Calculated properties

| crystal | space group | system | theory | remark | result |
|---|---|---|---|---|---|
| Rh3Cu6InSn2 | C2/m | +4.5% shear strain between [010] and [100] | optB86b-vdW | - | D(E) averaged from about 0.4 eV below to about 0.4 eV above E_F 0.381 states/eV per atom |
| PtCu4Ga | P-3m1, trigonal | - | r²SCAN | elastically unstable | stiffness matrix element C11 258 GPa; stiffness matrix element C12 132 GPa; stiffness matrix element C13 106 GPa; stiffness matrix element C33 338 GPa; stiffness matrix element C44 13.8 GPa; stiffness matrix element C14 -32.0 GPa |
| NbIrAl | P-62m, hexagonal | - | r²SCAN | metallic, and in good metals electrons carry most of the heat | Pugh's ratio B/G 2.29; longitudinal sound velocity v_L 5.62 km s⁻¹; shear wave velocity 2.95 km s⁻¹; mean sound speed 3.30 km s⁻¹; θ_Debye 393 K; minimum lattice thermal conductivity 1.0 W/m-K |
| RbF·H2O | Pnma, orthorhombic | - | r²SCAN | - | wavenumber of the highest-lying longitudinal polar phonon 3339 cm⁻¹ |
| Ru2HfSi | Fm-3m, cubic | - | r²SCAN | - | electron polaron coupling constant α 0.324; electron polaron binding energy E_p 12 meV; polaron effective mass m*_p (electron) 0.67 m0; Fröhlich polaron coupling constant for holes 0.144; binding energy E_pol of a hole polaron 5.4 meV; polaron-renormalized hole effective mass 0.15 m0 |
| Y3MgAgAu2Cd2 | Amm2 | - | r²SCAN | - | unscreened free-carrier plasma energy ħω_p 4.01 eV; smallest principal value of unscreened ħω_p 3.42 eV; lowest plasmon frequency 6.39 eV; plasmonic FOM (−Re ε/Im ε) at 633 nm 0.25; solar energy absorption of an opaque layer 38 %; VLT (10 nm film) 26 % |
| In2TeSe2 | I4_1md, tetragonal | - | r2SCAN+SOC | - | intrinsic a-axis conductivity normalised by the relaxation time τ at 900 K 0.00018 ×10¹⁸ per Ω m s; intrinsic σ/τ along c at 900 K 0.00017 ×10¹⁸ per Ω m s |
| C30H37NO6 | P1 | - | r2SCAN+rVV10 shifted to the HSE06 gap | - | long-wavelength index of refraction 1.69; ε_inf 2.85; index of refraction at 589 nm 1.72; zero-frequency electronic birefringence Δn(0) 0.149; Δn at 589 nm 0.173; reciprocal dispersive power 33 |
| YbGa2 | P6_3/mmc, hexagonal | electron carriers | r2SCAN+SOC | The undoped crystal's own electrons and holes change the coefficient by 10 μV/K or more up to 10²¹ per cm³ at 300 K, up to 10²¹ at 600 K and up to 10²¹ at 900 K, and the second set's often at heavier doping and lower temperature too. Those values hang on the overlap, and on giving electrons and holes the same relaxation time. r2SCAN can close a real gap | Seebeck coefficient (1e+18 cm⁻³ doping, 600 K) -72 uV/K; Seebeck coefficient (1e+19 cm⁻³ doping, 600 K) -72 uV/K; Seebeck coefficient (1e+20 cm⁻³ doping, 600 K) -72 uV/K; Seebeck coefficient (1e+21 cm⁻³ doping, 600 K) -65 uV/K |
| HfTi2Ag | P4/mmm | - | r²SCAN | - | CIE L* 82; CIE 1976 a* coordinate 1; yellowness (b*) 7; colour coordinate C* (CIELAB) 7 |
| AlTiVO6 | P42nm | - | r²SCAN | - | m_n* parallel to the (001) plane 6.7 m0; electron effective mass along [001] 1.8 m0 |
| P-3m1 magnesium chloride (0001) deposited on R-3m RbLaO2(0001) | - | - | r2SCAN+rVV10 | - | ideal work of separation 0.142 J/m^2; shortest interatomic distance across the interface 3.58 Å; interface dipole 0.340 eV |
| Ba2SrTeO6(20-1) surface | C2/m, monoclinic | top layer half a plane of Sr, then BaO2, from the bulk band edges | r²SCAN | - | VBM depth below vacuum 3.29 eV |
| Na2Li2SnO4 | C2/m, monoclinic | - | HSE06+BSE | - | exciton binding energy (lowest direct state) 0.680 eV; energy of the first bright exciton 3.188 eV; index of refraction n at a wavelength of 589 nm accounting for electron-hole attraction 1.842 |
| AgZn2WO6 | P1, triclinic | - | r²SCAN | Some of its fitted couplings may be false, so none of these values can be relied on | mean Ag spin moment together with the spin it induces in its surroundings 1 Bohr magnetons |
| Ca2LaCu2GaO7 | P1, triclinic | - | r²SCAN | - | stiffness matrix element C11 240 GPa; stiffness matrix element C12 83.9 GPa; stiffness matrix element C13 75.3 GPa; stiffness matrix element C22 226 GPa; stiffness matrix element C23 77.0 GPa; stiffness matrix element C33 183 GPa |
| PbTcO3(10-10) surface | P31c, trigonal | on: cation | r²SCAN | - | adsorption energy for CO bound to a cationic metal or metalloid centre -1.21 eV |
| VO2Te | C2/m, monoclinic | - | HSE | - | computed electronic band gap 0.00 eV |
| Ti3MoSi4 | Pm, monoclinic | - | GGA-PBEsol | - | average volume per atom 14.3 Å^3/atom |
| CuGeOS | P4/nmm, tetragonal | - | r2SCAN+rVV10 | - | average volume per atom 17.7 Å^3/atom |
| CuRhGeS4 | Imma, orthorhombic | - | r²SCAN | - | E above hull 0.0 meV per atom; cohesive energy of the solid 4.13 eV/atom; volumetric mass density 5.05 g/cm³ |
| Rb2PdI2Cl4 | I4/mmm | - | r2SCAN+rVV10 shifted to the HSE06 gap | - | long-wavelength index of refraction 2.80; ε_inf 7.85; zero-frequency electronic birefringence Δn(0) 1.730; Δn at 589 nm 0.012; direct optical absorption onset E_onset at 1 μm⁻¹ 1.66 eV; computed onset–gap separation (E_onset − E_gap) 0.32 eV |
| Zr6MnRu5 | Immm, orthorhombic | - | r²SCAN | - | real part of the dielectric function at 633 nm 9.6; imaginary part of the relative permittivity at 633 nm 28 |
| V2IrC | R3m | -0.5% uniaxial strain along [11-20] | r²SCAN | - | lattice constant a 2.834 Å; lattice parameter c 19.65 Å; volumetric mass density 11.20 g/cm³; mean NN distance 2.158 Å; minimum first-shell distance around Ir 2.662 Å; longest Ir bond length in the first coordination shell 2.834 Å |
| PtSnSe | Pca2_1, orthorhombic | phosphorus-on-selenium substitution, at the allowed chemical potentials that minimize its formation energy | r2SCAN with HSE06 band edges | - | E_form (E_F at midgap) 0.88 eV |
| C16H11Cl4CsO6 | P-1 | holes | r2SCAN+SOC | The holes are so heavy that they may hop rather than move in bands, which the calculation assumes | Seebeck coefficient (1e+18 cm⁻³ doping, 300 K) 724 uV/K; Seebeck coefficient (1e+19 cm⁻³ doping, 300 K) 525 uV/K; Seebeck coefficient (1e+20 cm⁻³ doping, 300 K) 326 uV/K; Seebeck coefficient (1e+21 cm⁻³ doping, 300 K) 120 uV/K |
| GeSn6C | P3m1, trigonal | +1.2% (0001) biaxial strain | GFN1-xTB (tight binding) | - | average volume per atom 27.0 Å^3/atom |
| SrPbCu4O4 | I-4m2 | - | MACE-MPA-0 (machine-learned potential) | doubtful: the cell and its end members may not have kept one structure | enthalpy of mixing ΔH_mix from the I41/amd end members SrCu2O2 and PbCu2O2 -1.386 meV per atom |
| amorphous SiO2-Al2O3-TeO2 (molar ratio 30.2:11.7:58.1) | - | - | r2SCAN+rVV10 | a learned potential made the glass | κ_min (Cahill-Pohl, 300 K) 0.71 W/m-K; Cahill minimum lattice thermal conductivity κ_min at high temperature 0.75 W/m-K; compressional wave velocity 3.79 km s⁻¹; transverse elastic wave velocity 2.22 km s⁻¹ |
| amorphous N28Ti28Mg23Cu21 | - | - | r²SCAN | a learned potential made the glass; the alloy has partly unmixed; some cells are partly ordered; this method failed its lab check | total thermal conductivity λ at T = 100 K 1.35 W/m-K; total thermal conductivity λ at T = 150 K 1.93 W/m-K; total thermal conductivity λ at T = 200 K 2.48 W/m-K; total thermal conductivity λ at T = 250 K 3.01 W/m-K; total thermal conductivity λ at T = 400 K 4.58 W/m-K; total thermal conductivity λ at T = 500 K 5.65 W/m-K |
| KZnP | P6_3/mmc, hexagonal | - | HSE | - | computed electronic band gap 1.67 eV |
| LaYRh2In4 | C2/m, monoclinic | at p = 3 GPa | r²SCAN | - | lattice constant a 10.01 Å; cell length b 4.435 Å; lattice parameter c 15.70 Å; volumetric mass density 8.510 g/cm³; mean NN distance 2.738 Å; minimum first-shell distance around Rh 2.690 Å |